First-principles data

Ti8O13 (space group P-1, #2) | r2SCAN+U+rVV10 | compression modulus: 185 GPa
C4H16B5NO11 (space group P1), +1.5% biaxial strain in the (001) plane, other dimensions held | rVV10 (remark: doubtful: the cell isn't fully relaxed) | electron effective mass m*: 0.72 m₀
farringtonite-type cobalt orthophosphate | r2SCAN+U | formation energy per atom: -2.04 eV/atom
α-trisilicon tetranitride, substitutional O impurity at the N site (O_N), Wyckoff site 6c, atomic coordinates 0.0, 0.69, 0.04 | r2SCAN with HSE06 band edges | zero-phonon line for hole capture in charge state -1: 3.89 eV | reorganisation energy λ for hole capture by a centre of charge -1: 1.37 eV | mean energy of the phonons coupled to hole capture by a centre of charge -1: 83 meV | lower bound to the Huang-Rhys S factor for hole capture at a centre in charge state -1: 16.5 | classical barrier for nonradiative hole capture in charge state -1: 1.17 eV | vertical emission energy for radiative hole capture by the -1 state: 2.53 eV